[r2SCAN+rVV10] Ba₂TeCl₃ in P1̄, triclinic: magnetic moment per atom = 0.00 Bohr magnetons per atom
[HSE06+D3] cubic AgCs₂SbCl₆: magnetic moment per atom = 0.00 Bohr magnetons per atom
[GGA-PBE] CrMg₂O₄Br₂ in Amm2, orthorhombic: magnetic moment per atom = 0.00 Bohr magnetons per atom
[r²SCAN] Hf₂BaRaO₆ in P6₃/mmc, hexagonal: magnetic moment per atom = 0.00 Bohr magnetons per atom
[HSEsol] SrAuP in P63/mmc: magnetic moment per atom = 0.00 Bohr magnetons per atom
[r²SCAN] InCdMg₂ in P4/mmm, tetragonal: magnetic moment per atom = 0.00 Bohr magnetons per atom
[r²SCAN] MnBi₂K₂Te₅ in Cm, monoclinic: magnetic moment per atom = 0.00 Bohr magnetons per atom
[r2SCAN+rVV10] CsAs4O6Br in P6/mmm: magnetic moment per atom = 0.00 Bohr magnetons per atom
[r2SCAN+D4] Zr₄Si₃Te₅ in P4̄2m, tetragonal: magnetic moment per atom = 0.00 Bohr magnetons per atom
[r2SCAN+rVV10] UB₂O₆ in C2, monoclinic: magnetic moment per atom = 0.00 Bohr magnetons per atom
[r²SCAN] TlBiSe₂O₆ in P3̄m1, trigonal: magnetic moment per atom = 0.00 Bohr magnetons per atom
[r2SCAN+rVV10] PbInAu₃ in P3̄m1, trigonal: magnetic moment per atom = 0.00 Bohr magnetons per atom